SevenNet-l3i5 (machine-learned potential) run on strontium calcium tin oxide SrCaSn2O6 (space group P4/mmm, tetragonal) finished: cell volume = 136.7 Å³, number of formula units Z = 1
r2SCAN+rVV10 run on In3Tl2Rh5Nb5Li5 (space group R3m, rhombohedral) finished: cell volume (hexagonal axes) = 941.4 Å³, number of atoms in the cell = 60
PBE+U run on rubidium chromium oxide Rb2Cr6O13 (space group C2/m, monoclinic) finished: cell volume = 540.5 Å³, number of formula units Z = 2
r²SCAN run on Ba2IrF8 (space group C2/m) finished: cell volume = 398.0 Å³, number of formula units Z = 2, volume per atom = 18.09 Å³